Computed values

formula & symmetry & system & method & remark & result \\
\hline
WMoSe3S & P-6m2 & - & r²SCAN shifted to the HSE06 gap+SOC & - & calculated onset energy in excess of the band gap Eg 0.79 eV; direct absorption onset at α = 10 μm⁻¹ 2.10 eV; direct optical absorption coefficient α at λ = 589 nm 10 per μm; η_max of an ideal 0.5 μm thick solar cell (direct transitions only) 12.9 % \\
CdS2O7 & P21/c & at 300 K & r²SCAN & - & CV 1.91 MJ/(m³ K) \\
rhombohedral MgNiO2 & R-3m & - & r²SCAN+U & - & avg. on-site spring constant k of Mg 185 N/m; avg. on-site spring constant k of Ni 206 N/m; avg. on-site spring constant k of O 190 N/m \\
Ba2PrInSe5 & Cmc21 & - & r²SCAN+rVV10 & 4f levels left out & energy above the convex hull 0.0 meV atom⁻¹; density 5.58 g/cm³ \\
monoclinic TlPm(SeO3)2 & C2/c & - & r²SCAN shifted to the HSE06 gap & 4f levels left out & direct absorption onset at α = 1 μm⁻¹ 4.86 eV; calculated onset energy in excess of the band gap Eg 0.05 eV; direct absorption onset at α = 10 μm⁻¹ 5.24 eV; direct optical absorption coefficient α at λ = 589 nm 0.00 per μm; η_max of an ideal 0.5 μm thick solar cell (direct transitions only) 0.0 % \\
orthorhombic Sr3MgSn3 (001) surface & Pmmn & - & RPBE & - & RPBE adsorption energy of N 0.64 eV \\
hexagonal LuCuS2 & P6_3mc & - & r²SCAN & - & calculated band gap 1.55 eV \\
orthorhombic Mg3Nb2O8 & Cmce & electrons in the conduction band & r²SCAN+SOC & - & Seebeck coefficient at 300 K and a carrier concentration of 1e+18 cm⁻³ -676 μV/K; Seebeck coefficient at 300 K and a carrier concentration of 1e+19 cm⁻³ -478 μV/K; Seebeck coefficient at 300 K and a carrier concentration of 1e+20 cm⁻³ -282 μV/K; Seebeck coefficient at 300 K and a carrier concentration of 1e+21 cm⁻³ -107 μV/K \\
cubic Nd3Au3Sb4 & I-43d & - & r²SCAN & 4f levels left out & calculated band gap 0.72 eV \\
orthorhombic Cu2FeGeSe4 & Pmn2_1 & - & r²SCAN & not the ground state & magnetic moment 0.50 μ_B/atom \\
rhombohedral Ba3Mo2O9 & R-3c & neutral V_{Mo} defect, Mo-rich regime & r²SCAN & - & total magnetic moment change ΔM 0.0 Bohr magnetons \\
W5Cr & P4/mmm & - & HISS & - & stiffness matrix element C33 607.4 GPa; stiffness matrix element C44 155.9 GPa; ν (Hill average) 0.278; longitudinal wave speed cL in a polycrystal 5.646 km s⁻¹; transverse wave speed cT in a polycrystalline solid 3.129 km s⁻¹; θD^el 420.4 K \\
tetragonal Pd3S & I-4 & - & r²SCAN & - & Drude plasma frequency 1.65 eV; root-mean-square Fermi velocity 2.37 ×10⁵ m/s; resistivity–mean free path product (ρλ) 45.6 ×10⁻¹⁶ Ω m²; smallest principal plasma frequency 1.58 eV; plasma frequency along the direction where it is highest 1.79 eV; product of bulk resistivity and mean free path (ρ0λ) along the optimal axis 38.3 ×10⁻¹⁶ Ω m² \\
cubic LaYCuGa & F-43m & - & r²SCAN & - & 5d orbital population per La atom (occupied states) 2.4; occupied La 5d band center relative to the Fermi level -2.10 eV; 4f orbital population per La atom (occupied states) 0.2; occupied La 4f band center relative to the Fermi level -1.28 eV; 4d orbital population per Y atom (occupied states) 1.8; occupied Y 4d band center relative to the Fermi level -1.95 eV \\
rhombohedral SrCa2Pt9 & R-3m & - & r²SCAN & - & volume 18.6 A^3/atom \\
rhombohedral NiPt3O8 & R-3m & - & r²SCAN+rVV10 & - & me* (DOS) 7.7 m₀; effective conduction band density of states (300 K) 5.3e+20 per cm³; gap to the next-higher conduction band 0.20 eV; valence-band hole effective mass 4.9 m₀; hole DOS mass mdh 15 m₀; VB effective density of states at 300 K 1.5e+21 per cm³ \\